DFT results

[r2SCAN] MgTeO4 (Cmmm): calculated band gap = 1.65 eV
[HSE06] ZnIn2Te4 (I-4): calculated band gap = 1.73 eV; vs observed: band gap 1.4 eV (indirect, photoconductivity)
[HSE06] Ba5V5O14 (C2): calculated least direct gap = 1.98 eV
[r2SCAN+rVV10] BiSnSe (R3m): absorption of a small sphere in water (400 to 700 nm) = 8.9 μm²/μm³, absorption of a small sphere in water (700 to 1350 nm) = 2.7 μm²/μm³
[mTASK] ScOCl, 2D slab: electron affinity = 3.05 eV
[HSE06] Y4Zr3O12 (P-1): calculated least direct gap = 5.96 eV, calculated band gap with spin-orbit coupling = 5.83 eV
[r2SCAN+rVV10] K2NaScCl6 (P21/c): nearest neighbours (Sc–Cl) = 2.48 Å, nearest neighbours (Na–Cl) = 2.71 Å, nearest neighbours (K–Cl) = 3.11 Å
[r2SCAN] YTi2Nb (P4/mmm): unscreened plasma energy of free electrons = 3.15 eV, least unscreened plasma energy over polarisations = 3.05 eV, lowest plasmon = 15.85 eV, sunlight absorbed by an opaque piece = 42 %, daylight through a 10 nm film = 23 %, width of hyperbolic range = 0.00 eV
[r2SCAN] Ca3Ga4O9 (Cmm2): share of the positive part of the expansion at 300 K that modes with a negative Grüneisen parameter cancel, by r2SCAN = 1 %, mean linear thermal expansion at 300 K in the full quasi-harmonic approximation by r2SCAN = 7.4 10⁻⁶/K
[r2SCAN with HSE06 band edges] ordered Sr2.5Ca0.5AlO4F (Fmm2) (remark: only lower bounds): p type limit above valence band = 0.74 eV, n type limit below conduction band = 1.79 eV
[rVV10] jadarite NaLiHSiB3O8: isotropic shear modulus = 36.3 GPa, isotropic Young's modulus = 90.8 GPa, isotropic Poisson's ratio = 0.249, elastic constant C11 = 127 GPa, elastic constant C12 = 32.6 GPa, elastic constant C13 = 16.9 GPa
[r2SCAN+rVV10] AgMgCl4 (P21/c): largest spin moment within a sphere = 0.37 μB, best other order less best altermagnet = -7.5 meV per magnetic atom
[r2SCAN+rVV10] C15H13FN2O (P21): field gradient Vzz (O) = -13.7 ×10²¹ V/m², field gradient's asymmetry (O) = 0.41, quadrupole coupling size (O) = 8.49 MHz, highest NQR line (O) = 2.47 MHz, field gradient Vzz (F) = 27.0 ×10²¹ V/m², field gradient's asymmetry (F) = 0.19
[PBEsol] MgNbGa2 (P4/mmm), on the lattice of MgZrGa2: calculated band gap = 0.00 eV
[r2SCAN] CsRhF4 (P-1): mean electron effective mass = 17.00 m_e
[optB88-vdW] W3TaS6Se2 (P3m1): density of states within about 0.4 eV of the Fermi level = 0.195 states/eV per atom